Calculated properties

According to Boltzmann equation in r2SCAN, with As's mass set to 50.9, scheelite-type yttrium arsenate (temperature: 300, grain: 20, mass of: As, mass: 50.9) has an orientationally averaged lattice thermal conductivity κ_lat with boundary scattering in 20 nm grains and the mass of one element changed (r²SCAN-BTE, T = 300 K) of 4.62 W/(m·K).